{"compound": "Ti2MnFe", "space_group": "Fm-3m", "method": "r²SCAN", "reflection dip wavelength λ_dip [nm]": 470, "reflectivity at the dip [%]": 43}
{"compound": "Mn2AuS4", "space_group": "Fd-3m", "method": "r²SCAN", "reflection dip wavelength λ_dip [nm]": 650, "reflectivity at the dip [%]": 32}
{"compound": "Sc5MgPt6", "space_group": "Immm", "method": "r²SCAN", "reflection dip wavelength λ_dip [nm]": 410, "reflectivity at the dip [%]": 21}
{"compound": "Hf2Ru5InB2", "space_group": "P4/mbm", "method": "r²SCAN", "reflection dip wavelength λ_dip [nm]": 710, "reflectivity at the dip [%]": 42}